Calculated properties

1. BaCoRuO5 [P-1]: r2SCAN+U elastic constant (C45) 8.4 GPa, elastic constant (C46) 9.9 GPa, elastic constant (C56) 4.7 GPa
2. CdSe [P42/mnm], +4.5% biaxial strain in the (100) plane: WC computed band gap 0.38 eV [expt.: unstrained CdSe (P63mc): band gap 1.8 eV (0 K)]
3. C1 W9 [Amm2]: r²SCAN volume 14.8 Å³ per atom
4. Ba1 Mg1 Sn2 [Pnma]: r²SCAN energy of formation -0.57 eV per atom
5. Y2CBr2 [R-3m]: r2SCAN+rVV10 mean electron mass 0.57 electron masses
6. amorphous germanium-silicon-tellurium-selenium (11 at.% Ge, 5 at.% Si, 68 at.% Te and 16 at.% Se): r²SCAN (remark: a learned potential made the glass) static dielectric constant 22.199
7. Al1 In1 Mg1 Se4 [I$\bar{4}$]: r2SCAN+rVV10 shifted to the HSE06 gap onset of direct absorption at 1 per μm 2.94 eV, computed onset above band gap 0.05 eV, onset of direct absorption at 10 per μm 3.62 eV, direct absorption at 589 nm 0.00 per μm, efficiency of an ideal solar cell 0.5 μm thick by direct absorption 5.2 %
8. Ga1 Ir1 Nb2 [Pmmm]: r²SCAN field gradient Vzz (Nb) -3.36 ×10²¹ V/m², field gradient's asymmetry (Nb) 0.59, quadrupole coupling size (Nb) 26.0 MHz, highest NQR line (Nb) 4.20 MHz, field gradient Vzz (Ga) 6.16 ×10²¹ V/m², field gradient's asymmetry (Ga) 1